formula, symmetry, case, theory, result
Cs2GeCl6, Fm-3m, As on Ge's site, r2SCAN+rVV10 with HSE06 band edges, "zero-phonon energy for electron capture at a centre of charge +1 2.20 eV; relaxation energy for electron capture in charge state +1 0.81 eV; ⟨ħω⟩ (e⁻ capture, initial q = +1) 36 meV; lower bound on the electron–phonon coupling strength (Huang–Rhys S) for electron capture at defect charge +1 22.3; classical ΔEb for nonradiative electron capture at charge +1 0.59 eV; luminescence band maximum for radiative capture of an electron by the defect with charge +1 1.39 eV"
Mg6Ir2Pd, P-3m1, -, r2SCAN, heat of formation -0.4 eV/atom
Mg2HgZnS4, I-42m, +2.25% [100]/[001] shear strain, WC, calculated minimum direct band gap 1.629 eV
BaBi6O4(AsO4)4, P-1, -, r2SCAN, K/μ 1.80; longitudinal acoustic velocity 3.62 km s⁻¹; transverse sound velocity 2.04 km s⁻¹; mean sound velocity vm 2.27 km s⁻¹; Debye temperature (ΘD) 274 K; κ_min 0.71 W/(m K)